Computed values

## Ga2Rh4NiFe (P4/mmm)
r2SCAN meta-GGA results
mass density: 10.5 g cm⁻³

## ScZr3P4 (P2/c)
r2SCAN meta-GGA results
average QTAIM charge of Sc: 1.66 e
average QTAIM charge of Zr: 1.77 e
average QTAIM charge of P: -1.74 e

## ordered SrIn0.5Al0.5 (Amm2)
r2SCAN meta-GGA results
N_4d(EF) of Sr in states/(eV·Sr atom): 0.42
N_5s(EF) of In in states/(eV·In atom): 0.017
N_5p(EF) of In in states/(eV·In atom): 0.57
N_3p(EF) of Al in states/(eV·Al atom): 0.63

## Al2Si2O7 (P21/c)
r2SCAN meta-GGA results
average volume per atom: 10 Å³ per atom

## VK2F6 (C2/m)
r2SCAN+U results
magnetic polarization J: 0.091 T

## Np2Tl3NaS6 (C2/m)
r2SCAN+rVV10 results
Tl 6s orbital occupancy per atom: 1.9
band center ε_6s − E_VBM of occupied Tl states: -4.34 eV
Tl 6p orbital occupancy per atom: 0.9
Np 6d orbital occupancy per atom: 2.3
Np 5f orbital occupancy per atom: 3.9
band center ε_5f − E_VBM of occupied Np states: -1.07 eV

## Ba2SrZn2Ga2 (R-3m), neutral Ba vacancy, 28-atom cell
HSE06 hybrid DFT results
density of states N(E) averaged over approximately EF ± 0.4 eV: 0.687 states/eV per atom

## Mo5W4Nb (P4/mmm)
DFT-LDA results
density of states N(E) averaged over approximately EF ± 0.2 eV: 0.599 states/eV per atom

## Co2B (I4/mcm)
r2SCAN meta-GGA results
rigidity modulus: 134 GPa
Young's modulus of elasticity: 346 GPa

## Sr5As2P6 (C2/m), at 300 K
r2SCAN+rVV10 results
median free path ℓ of the phonons that carry heat: 44 nm
thermal-conductivity-weighted median phonon group velocity: 2.4 km s⁻¹
median relaxation time of heat-carrying phonons: 15 ps

## Nb3Ta2HfC6 (P4mm)
DFT (PBEsol) results
wavenumber of the lowest-lying optical phonon at the Brillouin zone centre (negative if imaginary): 87.08 cm-1
300 K lattice-scattering resistivity in the basal plane: 22.13 μΩ-cm
phonon-limited resistivity along the c axis at room temperature: 19.07 μΩ-cm
λ: 0.767
electron mean free path λ (300 K): 4.156 nm

## In2Ag (Fm-3m)
DFT (PBEsol) results
elastic stiffness constant C44: 20.33 GPa
Poisson's ratio (Hill): 0.364
longitudinal sound speed in the polycrystalline material: 3.195 km s⁻¹
vt (polycrystal): 1.476 km s⁻¹
Debye temperature ΘD from the average sound velocity: 172.7 K

## cubic LuPd(110)/tetragonal dysprosium oxytelluride (103) Schottky contact
r2SCAN+rVV10 with HSE06 band edges results
remark: this method failed a lab check: a barrier's change between two metals on one substrate; 4f levels left out
electron injection barrier: 0.18 eV
hole injection barrier: 1.48 eV

## A15 PtTi3
r2SCAN meta-GGA results
root-mean-square displacement of Ti along one axis at 0 K: 0.044 Å
root-mean-square displacement of Pt along one axis at 0 K: 0.029 Å

## beta-WP2, neutral W vacancy (V_{W}), W-rich
r2SCAN meta-GGA results
unrelaxed formation energy E_f: 3.50 eV
net magnetic moment change Δμ: 0.0 μ_B

## ZnIr2V (P4/mmm)
r2SCAN meta-GGA results
C11: 447 GPa
C12: 113 GPa
C13: 209 GPa
C33: 285 GPa
C44: 136 GPa
C66: 96.8 GPa

## GaZnAcCa (F-43m)
r2SCAN meta-GGA results
electronic density of states at the Fermi level N(EF): 0.36 per eV per atom

## VZn2F6 (P42/mnm)
r2SCAN+U results
mass density: 4.60 g cm⁻³
decomposition energy (negative if stable): 3 meV atom⁻¹

## GaPtYCa (Amm2)
r2SCAN meta-GGA results
imaginary part of the dielectric constant due to interband transitions at 3 eV: 8.3
imaginary part of the dielectric constant due to interband transitions at 5 eV: 5.0

## Al2Ba3As4 (Pnma), at 300 K
r2SCAN+rVV10 results
50% quantile of the κL-weighted phonon frequency distribution: 30 cm-1
90% quantile of the κL-weighted phonon frequency distribution: 90 cm-1

## Pt4Rh5 (I4/mmm)
r2SCAN meta-GGA results
rigidity modulus: 122 GPa
Young's modulus of elasticity: 319 GPa
Poisson's ratio: 0.31
mass density: 16.6 g cm⁻³
bulk modulus (K): 279 GPa
elastic anisotropy index Aᵁ: 0.20

## Mg2Si (Fm-3m), Al on Si's site
r2SCAN with HSE06 band edges results
(1-/0) acceptor level above the valence band: 0.11 eV
(1-/0) acceptor level below the conduction band: 0.45 eV

## AuCs3F6 (P-1), at 4 GPa
DFT (PBEsol) results
mass density: 5.950 g cm⁻³
mean nearest-neighbor separation: 2.371 Å
average Au-site bond length (6 nearest neighbors): 2.181 Å

## NdGaO3 (Pnma)
a thermal average over PBEsol's bands (fitted to HSE06's) results
n-type conductivity effective mass from HSE06 bands: 0.461 mₑ

## AlIrNbLi (F-43m)
HSE06 hybrid DFT results
calculated band gap Eg: 0.6 eV

## CoFeZr4 (I422)
r2SCAN meta-GGA results
remark: metallic, and in good metals electrons carry most of the heat
ratio of bulk to shear moduli (K/G): 3.47
speed of sound (longitudinal): 4.65 km s⁻¹
S-wave velocity VS: 2.12 km s⁻¹
average elastic wave velocity vm: 2.39 km s⁻¹
Debye temp.: 268 K
minimum lattice thermal conductivity: 0.70 W/(m K)

## BaTi0.5Zr0.5O3–K0.5Na0.5Ta0.75Nb0.25O3 heterointerface (substrate: La0.5Y0.5ScO3(001))
a dielectric-dependent hybrid+SOC results
remark: this method failed a lab check: barrier for electrons
CBO (K0.5Na0.5Ta0.75Nb0.25O3 − BaTi0.5Zr0.5O3): -0.670 eV

## R-3m RbSmS2(10-14) on P3121 Te(10-10)
r2SCAN+rVV10 with HSE06 band edges results
remark: 4f levels left out
VBO (RbSmS2 − Te): -0.99 eV
CBO (RbSmS2 − Te): 1.69 eV

## Ti3GeO8 (Pmmm)
G0W0+BSE results
n(589 nm) with excitonic effects: 2.585

## Pt2NiGe (Fmmm), electrons
HSE06+SOC results
Seebeck coefficient at 900 K and a carrier concentration of 1e+18 cm⁻³: 22 uV/K
Seebeck coefficient at 900 K and a carrier concentration of 1e+19 cm⁻³: 21 uV/K
Seebeck coefficient at 900 K and a carrier concentration of 1e+20 cm⁻³: 17 uV/K
Seebeck coefficient at 900 K and a carrier concentration of 1e+21 cm⁻³: -29 uV/K

## SrICl (P21/m)
r2SCAN+rVV10 results
conduction-band density-of-states effective mass: 1.8 mₑ
NC (300 K): 6e+19 cm⁻³
CB1–CB2 separation: 0.06 eV
effective hole mass: 1.6 mₑ
effective hole mass for density of states calculations: 2.3 mₑ
valence band effective density of states Nv at room temperature: 8.7e+19 cm⁻³

## SnZn5Y6 (Cmmm)
r2SCAN meta-GGA results
N_4d(EF) of Y in states/(eV·Y atom): 1.31
N_3d(EF) of Zn in states/(eV·Zn atom): 0.022
N_5s(EF) of Sn in states/(eV·Sn atom): 0.022
N_5p(EF) of Sn in states/(eV·Sn atom): 0.17